Simulation summary

- Ti2Ir3In2 (R-3m): PBEsol+SOC SC transition temperature (mu star = 0.10) 0.00 K, SC transition temperature (mu star = 0.16) 0.00 K
- ordered Ba₀.₂₅Sr₀.₇₅S (P4/mmm, no. 123): DFT (r2SCAN) a 4.355 Å, cell length c 12.29 Å, calculated density 3.765 g/cm³, ⟨d_NN⟩ 3.021 Å
- changchengite (BiIrS), F_{S} defect, at the defect's most favorable μ limit: r2SCAN with HSE06 band edges ΔE_f(q = +1) with the Fermi energy at the VBM 1.42 eV, ΔE_f(q = 0) with the Fermi energy at the VBM 2.59 eV, ΔE_f(q = -1) with the Fermi energy at the VBM 3.80 eV
- Na8Ga2O7 (P21/c), Tb on Na's site, site 4e at 0.39 0.74 0.47, in the growth that favours it most: r2SCAN with HSE06 band edges (remark: further charges may be stable) ΔE_f(q = +2) with the Fermi energy at the VBM -4.45 eV
- Fe₂PtAl (F4̄3m, no. 216): DFT (r2SCAN) ΔE_f -0.5 eV per atom
- DyMoO₄Cl (C2/m, no. 12): DFT (r2SCAN) highest phonon frequency ω_max 1003 cm-1, highest Γ-point LO phonon wavenumber 1003 cm-1, first moment of the normalized phonon density of states 332 cm-1, Debye temperature θ_D from the average phonon frequency 638 K, maximum phonon gap width Δω_max 340 cm-1, vibrational zero-point energy 61.8 meV atom⁻¹
- SiO2 (Ibam), Sb on Si's site: the study of a defect (r2SCAN, along one configuration coordinate) full width at half height of the defect luminescence band at 300 K 0.76 eV, HR factor of the defect 16.2
- LiPd(101̄1)/CaGa₄O₇(100) interface: r2SCAN+rVV10 minimum distance across the interface d_min 1.86 Å, potential step due to the interface dipole -0.57 eV